Calculated properties

formula  space group  case  functional  remark  result  measured
Fe2PdP  I-42m  -  r²SCAN  -  density 8.13 g/cm^3; E_coh 4.45 eV atom⁻¹; total DOS at the Fermi energy 0.458 per eV per atom  -
Ti5FeGe2  P-4m2  -  PBEsol  -  density 6.34 g/cm^3; total DOS at the Fermi energy 1.45 per eV per atom  -
NaLi5YSb3  P6_3mc  -  HSE06  -  calculated smallest direct band-gap energy Eg,dir 1.37 eV; calculated Eg (with SOC) 0.53 eV; density 3.88 g/cm^3; signed distance to the hull of all other phases (positive above) 55 meV atom⁻¹  -
CsTlO2  I-42d  -  r2SCAN+rVV10  -  density 7.21 g/cm^3; signed distance to the hull of all other phases (positive above) 12 meV atom⁻¹; E_coh 3.34 eV atom⁻¹  -
Li5TlS4  R-3m  -  r²SCAN  -  magnetic moment per atom 0.00 μ_B/atom  -
Sr2Cu2Tl  R-3m  wavelength: 555, thickness: 10  PBEsol, for the best-conducting or the mean polarisation  -  first plasmon energy Ep (best-conducting or mean polarisation) 8.19 eV  -
TaWN  P4/nmm  -  WC  -  density of states within about 0.2 eV of the Fermi energy 0.248 states/eV per atom  -
LiPt3Sn2  P-3m1  -  r²SCAN  -  magnetic moment per atom 0.00 μ_B/atom  -
zircon ThGeO4  -  -  an independent-particle absorption spectrum (r2SCAN, shifted to HSE06's gap)  by direct transitions alone, 0.28 eV above the indirect gap  optical absorption edge taken at α = 1 μm⁻¹ 6.10 eV  -
Ba2IrCl  R-3m  -  HSE06  -  calculated electronic band gap 1.05 eV  -
Na3Hg3Pb2Sb  P63/mcm  -  r²SCAN  -  calculated electronic band gap 0.00 eV  -
rock-salt KBr  Fm-3m  -  PBEsol  -  average electron effective mass 0.37 m0  electron mass 0.7 m_e (polaron, cyclotron resonance)
K2SiTe3  P-1  -  G0W0 from r2SCAN (with r2SCAN's spin-orbit coupling added)  -  calculated G0W0+SOC direct band gap 2.75 eV; calculated G0W0+SOC direct–fundamental gap difference 0.12 eV  -
Ba3Sn5  Cmcm  -  r²SCAN  -  formation enthalpy -0.72 eV atom⁻¹  -
ordered Rb0.5K0.5Sn2  Cm  -  r²SCAN  -  plasmonic quality factor −ε1/ε2 at 555 nm 0.00; R at 555 nm 44 %; visible light transmission (VLT) at 10 nm film thickness 28 %; reflectivity difference ΔR between polarisations at λ = 555 nm 19 points  -
perovskite KMgF3  -  +2.4% biaxial strain parallel to (001), zero out-of-plane strain  GW (G0W0 from PBE)  -  calculated minimum direct energy gap 11.33 eV  -
NaLi2AgO2  Ibam  -  r²SCAN  -  density 4.25 g/cm^3; signed distance to the hull of all other phases (positive above) 82 meV atom⁻¹; E_coh 3.49 eV atom⁻¹  -
Cs2Pd3Se4  Fmmm  -  r²SCAN  -  density 5.62 g/cm^3; signed distance to the hull of all other phases (positive above) -84 meV atom⁻¹; E_coh 3.51 eV atom⁻¹  -
Li4NiFe3O8  Cm  -  r2SCAN+U  -  density 3.66 g/cm^3; signed distance to the hull of all other phases (positive above) 55 meV atom⁻¹  -
Li3Al2Nb3O12  R3  -  r²SCAN  -  density 4.54 g/cm^3; signed distance to the hull of all other phases (positive above) 47 meV atom⁻¹; E_coh 6.15 eV atom⁻¹  -
Bi2CoFeO6  P1  -  r2SCAN+U  -  magnetic moment per atom 0.20 μ_B/atom  -
Pt2Be  I4/mmm  -  PBEsol  -  ρ(300 K) for 8 nm × 8 nm wire 9.4 μΩ-cm  -
AuAg2Sn  P-6m2  -  r²SCAN  -  Hill-averaged shear modulus GH 8.14 GPa; Young's modulus (Voigt–Reuss–Hill average) 23.68 GPa; c11 91.61 GPa; c12 80.92 GPa; c13 74.76 GPa; c33 131.3 GPa  -
WMoS2Se2  Cm  2D form, 5-layer stack  PET-OMAD-S+D3(BJ) (machine-learned potential)  -  cleavage energy 0.92 J/m²  -